{"compound": "MgHf₂C", "space_group": "R3m", "method": "PBEsol", "lowest optical phonon at the zone centre (negative if imaginary) [cm⁻¹]": 114.2}
{"compound": "MgBiSbF₁₂", "space_group": "P1", "method": "PET-OMat-S+D3(BJ) (machine-learned potential)", "lowest optical phonon at the zone centre (negative if imaginary) [cm⁻¹]": 65.33}
{"compound": "IrSF", "space_group": "P3m1", "system": "at 4 GPa", "method": "SevenNet-l3i5+D3(BJ) (machine-learned potential)", "lowest optical phonon at the zone centre (negative if imaginary) [cm⁻¹]": 180.7}
{"compound": "Sc2MgSe4", "space_group": "R3m", "method": "PBEsol", "lowest optical phonon at the zone centre (negative if imaginary) [cm⁻¹]": 42.78, "mean electronic relative permittivity": 7.595, "long-wavelength refractive index (mean over directions)": 2.756}
{"compound": "GaAl₃P₃Sb", "space_group": "Cm", "method": "GFN1-xTB (tight binding)", "lowest optical phonon at the zone centre (negative if imaginary) [cm⁻¹]": 34.72}
{"compound": "Hf₂RhAu₃", "space_group": "P4mm", "method": "r²SCAN", "lowest optical phonon at the zone centre (negative if imaginary) [cm⁻¹]": 68.65}
{"compound": "SrAg₆F₈", "space_group": "R3̄", "method": "r²SCAN", "remark": "doubtful: it relaxed to a cell whose proportions differ from the given one's by over 8%", "lowest optical phonon at the zone centre (negative if imaginary) [cm⁻¹]": 30.83, "mean electronic relative permittivity": 3.393, "long-wavelength refractive index (mean over directions)": 1.842}
{"compound": "Hf₂GaSb₃", "space_group": "P4̄m2", "system": "at 3 GPa", "method": "PET-MAD-S 1.6 (machine-learned potential)", "lowest optical phonon at the zone centre (negative if imaginary) [cm⁻¹]": 71.62}
{"compound": "ScPtCuZn", "space_group": "I-4m2", "system": "on the lattice of ScPtPdZn", "method": "MACE-MPA-0 (machine-learned potential)", "lowest optical phonon at the zone centre (negative if imaginary) [cm⁻¹]": 86.79}
{"compound": "NiPt₃Cu₈", "space_group": "P3̄m1", "method": "HSE06", "lowest optical phonon at the zone centre (negative if imaginary) [cm⁻¹]": 80.05}
{"compound": "ZnIn2SnSb4", "space_group": "I-42m", "method": "r²SCAN", "lowest optical phonon at the zone centre (negative if imaginary) [cm⁻¹]": 44.73, "mean lattice thermal conductivity at 300 K [W/(m K)]": 11.64, "lattice thermal conductivity across the c axis at 300 K [W/(m K)]": 11.58, "lattice thermal conductivity along the c axis at 300 K [W/(m K)]": 11.75, "mean lattice thermal conductivity at 300 K with a single isotope of each element [W/(m K)]": 11.79}
{"compound": "MgCu₂In₂S₅", "space_group": "Cm", "system": "+1.5% biaxial strain in the (010) plane", "method": "PBEsol", "lowest optical phonon at the zone centre (negative if imaginary) [cm⁻¹]": 47.46}
{"compound": "Ba3InN3", "space_group": "P63/m", "method": "PBEsol", "lowest optical phonon at the zone centre (negative if imaginary) [cm⁻¹]": 68.54, "mean lattice thermal conductivity at 300 K [W/(m K)]": 1.848, "lattice thermal conductivity across the c axis at 300 K [W/(m K)]": 1.593, "lattice thermal conductivity along the c axis at 300 K [W/(m K)]": 2.358, "mean lattice thermal conductivity at 300 K with a single isotope of each element [W/(m K)]": 1.851}
{"compound": "TeCl₃", "space_group": "Cm", "method": "MACE-MPA-0+D3(BJ) (machine-learned potential)", "lowest optical phonon at the zone centre (negative if imaginary) [cm⁻¹]": -30.26}
{"compound": "LiIrSe₂", "space_group": "R3̄m", "system": "-1.5% biaxial strain in the (11-20) plane", "method": "r²SCAN", "lowest optical phonon at the zone centre (negative if imaginary) [cm⁻¹]": 95.64}
{"compound": "PCl₂Br", "space_group": "P1", "method": "rVV10", "lowest optical phonon at the zone centre (negative if imaginary) [cm⁻¹]": 56.18}
{"compound": "K₂TeS₂", "space_group": "Cmc2₁", "method": "PET-OMat-S (machine-learned potential)", "lowest optical phonon at the zone centre (negative if imaginary) [cm⁻¹]": 46.36}
{"compound": "FrRbAg₂Te₂", "space_group": "P3̄m1", "system": "at 4.5 GPa", "method": "PET-MAD-S 1.6+D3(BJ) (machine-learned potential)", "lowest optical phonon at the zone centre (negative if imaginary) [cm⁻¹]": 35.48}
{"compound": "In2AlP2As", "space_group": "I-4m2", "system": "-1.6% biaxial strain in the (001) plane", "method": "PBEsol", "lowest optical phonon at the zone centre (negative if imaginary) [cm⁻¹]": 50.49, "mean lattice thermal conductivity at 300 K [W/(m K)]": 17.81, "lattice thermal conductivity across the c axis at 300 K [W/(m K)]": 20.31, "mean lattice thermal conductivity at 300 K with a single isotope of each element [W/(m K)]": 17.84}
{"compound": "Te", "space_group": "P3₁21", "system": "+4.5% shear strain between [0001] and [1-100]", "method": "r²SCAN", "lowest optical phonon at the zone centre (negative if imaginary) [cm⁻¹]": 79.36}
{"compound": "BeZn₂STe₂", "space_group": "P6₃mc", "system": "+3% biaxial strain in the (11-20) plane, other dimensions held", "method": "HSE06", "lowest optical phonon at the zone centre (negative if imaginary) [cm⁻¹]": 31.47}
{"compound": "VCrB2", "space_group": "Amm2", "system": "at 5 GPa", "method": "HSE06", "lowest optical phonon at the zone centre (negative if imaginary) [cm⁻¹]": 285.0}
{"compound": "Ni2Ag2Cu3Al3", "space_group": "Cm", "method": "PET-OMat-S (machine-learned potential)", "lowest optical phonon at the zone centre (negative if imaginary) [cm⁻¹]": 65.15}
{"compound": "Cs₃Ag₂Cl₂Br₃", "space_group": "I4/mmm", "system": "+1% uniaxial strain along [110]", "method": "r²SCAN", "lowest optical phonon at the zone centre (negative if imaginary) [cm⁻¹]": 15.71, "mean electronic relative permittivity": 2.877, "long-wavelength refractive index (mean over directions)": 1.696}
{"compound": "AgGaGeSe₄", "space_group": "I4̄", "method": "r²SCAN", "lowest optical phonon at the zone centre (negative if imaginary) [cm⁻¹]": 48.52, "mean electronic relative permittivity": 7.550, "mean lattice thermal conductivity at 300 K [W/(m K)]": 2.356, "lattice thermal conductivity across the c axis at 300 K [W/(m K)]": 2.241, "lattice thermal conductivity along the c axis at 300 K [W/(m K)]": 2.585, "mean lattice thermal conductivity at 300 K with a single isotope of each element [W/(m K)]": 2.372}
{"compound": "Zr₄PtAg", "space_group": "P4/mmm", "method": "HSE06", "lowest optical phonon at the zone centre (negative if imaginary) [cm⁻¹]": 77.68}
{"compound": "Nb₃N", "space_group": "P6̄m2", "method": "r²SCAN", "lowest optical phonon at the zone centre (negative if imaginary) [cm⁻¹]": -62.18}
{"compound": "NiAs-type BaO", "space_group": "P6₃/mmc", "system": "+1.2% uniaxial strain along [1-100]", "method": "HSE06", "lowest optical phonon at the zone centre (negative if imaginary) [cm⁻¹]": 76.22}
{"compound": "Ga₃AlPAs₃", "space_group": "P3m1", "system": "-1% biaxial strain in the (0001) plane", "method": "GFN1-xTB (tight binding)", "lowest optical phonon at the zone centre (negative if imaginary) [cm⁻¹]": 40.32}
{"compound": "Zr₂NiAs₄", "space_group": "P4̄m2", "method": "r²SCAN", "lowest optical phonon at the zone centre (negative if imaginary) [cm⁻¹]": 90.93}
{"compound": "InGa₃NAs₃", "space_group": "Pm", "system": "+3% biaxial strain in the (010) plane", "method": "SevenNet-0 (machine-learned potential)", "lowest optical phonon at the zone centre (negative if imaginary) [cm⁻¹]": 48.78}
{"compound": "Ag₅Al", "space_group": "P4/mmm", "system": "+1.5% uniaxial strain along [100], other dimensions held", "method": "PBEsol", "lowest optical phonon at the zone centre (negative if imaginary) [cm⁻¹]": 56.23}